Computed values

## LiGe2O6As in C2/c
DFT-r2SCAN results
unit-cell volume (Z = 4): 466.0 Å³

## CuAl in Pm-3m
DFT-r2SCAN results
volume of the conventional unit cell (Z = 1): 25.84 Å³
volume per atom: 12.92 Å³

## Ca2Sr3Ba4 in C2/m
DFT-PBEsol results
unit cell volume (Z = 2): 924.4 Å³

## Ga2Ag2Mg2SeS5 in P1
optPBE-vdW results
cell volume V: 279.6 Å³
number of formula units Z: 1

## Hf2IrSi2 in C2/m
MACE-MPA-0 (machine-learned potential) results
volume of the conventional unit cell: 330.8 Å³
number of formula units Z: 4

## V2O5 in C2/m
r2SCAN+D4 results
cell volume V: 174.7 Å³
number of formula units Z: 2

## Pt2GeSi in Pmma
DFT-PBE results
cell volume V: 125.0 Å³
number of formula units Z: 2

## CuSb2F8 in C2/m
r2SCAN+rVV10 results
volume of the unit cell (22 atoms): 330.0 Å³
volume per atom: 15.00 Å³

## Fe2GeO4 in Fd-3m
optB88-vdW results
unit-cell volume (Z = 8): 598.1 Å³
volume per atom: 10.68 Å³

## L10 PtFe in P4/mmm
MEAM (force field) results
unit cell volume: 26.67 Å³
number of formula units Z: 1

## ordered HfS0.5SeTe0.5 in P3m1
rVV10 results
unit-cell volume: 157.7 Å³
number of atoms in the cell: 6

## Cu2NaKRb2As2 in Pm
DFT-PBEsol results
volume of the unit cell: 220.3 Å³
number of formula units Z: 1
volume per atom: 27.53 Å³

## PtPd2LaP in P4/nmm
DFT-r2SCAN results
cell volume: 185.4 Å³
number of atoms in the cell: 10

## α-Si3N4
MACE-MPA-0 (machine-learned potential) results
unit cell volume (Z = 4): 298.0 Å³
volume per atom: 10.64 Å³

## SnZrHf2Se8 in I-42m
SevenNet-0+D3(BJ) (machine-learned potential) results
cell volume (24 atoms): 561.2 Å³
volume per atom: 23.38 Å³

## SbSO4F in Cc
DFT-r2SCAN results
unit cell volume (Z = 4): 441.6 Å³

## ReTi2Al3La3Sr3O18 in Cm
DFT-HSE06 results
cell volume (Z = 2): 685.2 Å³

## Pd4Cu3Sn2 in C2/m
DFT-HSE06 results
unit cell volume: 272.2 Å³
number of atoms in the cell: 18
volume per atom: 15.12 Å³

## Cu4Hf3Ge2 in P-62m
DFT-PBE results
cell volume (9 atoms): 142.0 Å³
volume per atom: 15.77 Å³

## Ga3Ru7 in C2/m
PET-OMAD-S (machine-learned potential) results
cell volume V (20 atoms): 270.8 Å³

## ordered SrRu2Si0.5Ge1.5 in Amm2
HISS results
unit cell volume (20 atoms): 376.9 Å³

## LaCa2N2 in P63/mmc
r2SCAN+rVV10 results
unit cell volume (10 atoms): 222.4 Å³

## Zr2Ag2Al in P4mm
DFT-r2SCAN results
cell volume V (Z = 2): 192.2 Å³

## Au2CuZn in P4/mmm
DFT-PBEsol results
unit-cell volume: 58.64 Å³
number of formula units Z: 1

## tetragonal AgI
r2SCAN+rVV10 results
cell volume V: 124.3 Å³
number of atoms in the cell: 4

## Nb3VTa2C6 in C2/m
DFT-PBE results
volume of the unit cell: 262.9 Å³
number of atoms in the cell: 24

## Zn4Mg6Sr in P-6m2
DFT-PBEsol results
unit cell volume (11 atoms): 229.2 Å³
volume per atom: 20.84 Å³

## SrCr2O5 in P21/m
DFT-PBEsol results
unit cell volume (Z = 2): 201.8 Å³

## KF in Fm-3m
MS2 results
cell volume (8 atoms): 150.5 Å³

## La3Li3Sb4 in I-43d
r2SCAN+rVV10 results
unit cell volume (Z = 4): 1003 Å³

## CeSiO4 in I41/amd
DFT-r2SCAN results
unit cell volume (Z = 4): 304.9 Å³

## tetragonal GeP in I4mm
DFT-r2SCAN results
unit-cell volume (4 atoms): 71.38 Å³